Simulation summary

r2SCAN+rVV10 predicts that AgSn4Se5 [I4/m] has a mean energy of the filled selenium 4p states measured from the Fermi level of -3.27 eV.
r2SCAN meta-GGA gives Nb4FeC2S4 [P2/m] a mean energy of the filled sulfur 3p states measured from the Fermi level of -4.35 eV.
r2SCAN meta-GGA predicts that RhLaAs [P-6m2] has a mean energy of the filled arsenic 4s states measured from the Fermi level of -11.10 eV, an occupation n_4p per As atom of 3.6 and a mean energy of the filled arsenic 4p states measured from the Fermi level of -3.25 eV.
r2SCAN+rVV10 predicts that La2GeBi [Cmcm] has a mean energy of the filled germanium 4p states measured from the Fermi level of -2.06 eV, an occupation n_6s per Bi atom of 1.5, a mean energy of the filled bismuth 6s states measured from the Fermi level of -10.50 eV, an occupation n_6p per Bi atom of 3.6 and a mean energy of the filled bismuth 6p states measured from the Fermi level of -2.00 eV.